First-principles data

BaNi2Al in Pmmn / r²SCAN / Im ε$_{inter}$ at ħω = 0.5 eV: 43 / Im ε$_{inter}$ at ħω = 0.75 eV: 24 / Im ε$_{inter}$ at ħω = 1 eV: 27 / Im ε$_{inter}$ at ħω = 1.25 eV: 27 / Im ε$_{inter}$ at ħω = 1.5 eV: 19 / Im ε$_{inter}$ at ħω = 2 eV: 15
tetragonal Zn$_{5}$Au$_{2}$Ni in No. 139 / r²SCAN / Im ε$_{inter}$ at ħω = 3 eV: 15 / Im ε$_{inter}$ at ħω = 5 eV: 5.8
monoclinic MnH₂Se₂ in C2/m / r2SCAN+rVV10 / Im ε$_{inter}$ at ħω = 0.5 eV: 0.01 / Im ε$_{inter}$ at ħω = 0.75 eV: 4.4 / Im ε$_{inter}$ at ħω = 1 eV: 8.8 / Im ε$_{inter}$ at ħω = 1.25 eV: 13 / Im ε$_{inter}$ at ħω = 1.5 eV: 16 / Im ε$_{inter}$ at ħω = 2 eV: 7.8
BaCa2MgAu4 in R-3m / r²SCAN / Im ε$_{inter}$ at ħω = 0.5 eV: 43 / Im ε$_{inter}$ at ħω = 0.75 eV: 37 / Im ε$_{inter}$ at ħω = 1 eV: 44 / Im ε$_{inter}$ at ħω = 1.25 eV: 36 / Im ε$_{inter}$ at ħω = 1.5 eV: 21 / Im ε$_{inter}$ at ħω = 2 eV: 11
MgPtZn4 in F-43m / r²SCAN / Im ε$_{inter}$ at ħω = 3 eV: 29 / Im ε$_{inter}$ at ħω = 5 eV: 7.0
monoclinic Zr$_{2}$Te$_{3}$ in No. 11 / r2SCAN+rVV10 / Im ε$_{inter}$ at ħω = 3 eV: 9.7 / Im ε$_{inter}$ at ħω = 5 eV: 9.2
orthorhombic Al$_{6}$GaMg in No. 38 / r²SCAN / Im ε$_{inter}$ at ħω = 3 eV: 6.9 / Im ε$_{inter}$ at ħω = 5 eV: 1.3
orthorhombic Zn$_{3}$Co$_{3}$Mn$_{2}$ in No. 47 / r²SCAN / Im ε$_{inter}$ at ħω = 3 eV: 13 / Im ε$_{inter}$ at ħω = 5 eV: 6.3
Sr2Mg3InSn4 in P-4m2 / r²SCAN / Im ε$_{inter}$ at ħω = 0.5 eV: 15 / Im ε$_{inter}$ at ħω = 0.75 eV: 8.4 / Im ε$_{inter}$ at ħω = 1 eV: 9.2 / Im ε$_{inter}$ at ħω = 1.25 eV: 8.8 / Im ε$_{inter}$ at ħω = 1.5 eV: 12 / Im ε$_{inter}$ at ħω = 2 eV: 24
tetragonal Pt$_{2}$Mo in No. 139 / r²SCAN / Im ε$_{inter}$ at ħω = 3 eV: 22 / Im ε$_{inter}$ at ħω = 5 eV: 9.6
orthorhombic Sn$_{3}$NiSc in No. 65 / r²SCAN / Im ε$_{inter}$ at ħω = 0.5 eV: 32 / Im ε$_{inter}$ at ħω = 0.75 eV: 21 / Im ε$_{inter}$ at ħω = 1 eV: 33 / Im ε$_{inter}$ at ħω = 1.25 eV: 35 / Im ε$_{inter}$ at ħω = 1.5 eV: 33 / Im ε$_{inter}$ at ħω = 2 eV: 25
tetragonal SnGa$_{3}$Cu$_{4}$Ca$_{2}$ in No. 115 / r²SCAN / Im ε$_{inter}$ at ħω = 0.5 eV: 75 / Im ε$_{inter}$ at ħω = 0.75 eV: 71 / Im ε$_{inter}$ at ħω = 1 eV: 33 / Im ε$_{inter}$ at ħω = 1.25 eV: 24 / Im ε$_{inter}$ at ħω = 1.5 eV: 24 / Im ε$_{inter}$ at ħω = 2 eV: 15
hexagonal Sr$_{5}$Si$_{7}$ in No. 189 / r²SCAN / Im ε$_{inter}$ at ħω = 3 eV: 17 / Im ε$_{inter}$ at ħω = 5 eV: 7.4
W3Ir5 in Cmmm / r²SCAN / Im ε$_{inter}$ at ħω = 0.5 eV: 84 / Im ε$_{inter}$ at ħω = 0.75 eV: 80 / Im ε$_{inter}$ at ħω = 1 eV: 62 / Im ε$_{inter}$ at ħω = 1.25 eV: 62 / Im ε$_{inter}$ at ħω = 1.5 eV: 51 / Im ε$_{inter}$ at ħω = 2 eV: 35
trigonal Zr$_{2}$O in No. 149 / r²SCAN / Im ε$_{inter}$ at ħω = 3 eV: 13 / Im ε$_{inter}$ at ħω = 5 eV: 8.0
tetragonal ZnRuHf$_{2}$ in No. 123 / r²SCAN / Im ε$_{inter}$ at ħω = 3 eV: 15 / Im ε$_{inter}$ at ħω = 5 eV: 11